Computed values

According to r²SCAN, TaPd₁₂Au₃ (P4/mmm, No. 123) has a mean atoms-in-molecules (AIM) basin volume for Ta of 12.6 Å3, a mean atoms-in-molecules (AIM) basin volume for Pd of 15.2 Å3 and a mean atoms-in-molecules (AIM) basin volume for Au of 17.4 Å3.
At the r²SCAN level, Ca2La3Si3O13 (P63/m) shows a mean atoms-in-molecules (AIM) basin volume for Ca of 12.1 Å3, a mean atoms-in-molecules (AIM) basin volume for La of 18.4 Å3, a mean atoms-in-molecules (AIM) basin volume for Si of 2.8 Å3 and a mean atoms-in-molecules (AIM) basin volume for O of 15.4 Å3.
According to r2SCAN+U, Li2PbCuF8 (Cmmm) has a mean atoms-in-molecules (AIM) basin volume for Li of 3.1 Å3, a mean atoms-in-molecules (AIM) basin volume for Pb of 12.8 Å3, a mean atoms-in-molecules (AIM) basin volume for Cu of 9.2 Å3 and a mean atoms-in-molecules (AIM) basin volume for F of 14.1 Å3.
According to r²SCAN, NiPdGe₂ (Pmn2₁, No. 31) has a mean atoms-in-molecules (AIM) basin volume for Ni of 12.4 Å3, a mean atoms-in-molecules (AIM) basin volume for Pd of 16.6 Å3 and a mean atoms-in-molecules (AIM) basin volume for Ge of 15.1 Å3.